formula & space group & functional & remark & result \\
\hline
Mn$_3$Fe$_2$Ga$_2$ & I4/mmm, no. 139 & r2SCAN & - & unit-cell volume 186.9 Å³; number of atoms in the cell 14 \\
SiSSe & Ima2, no. 46 & rVV10 & doubtful: it relaxed to a cell whose proportions differ from the given one's by over 8% & unit cell volume 318.1 Å³; number of formula units Z 4 \\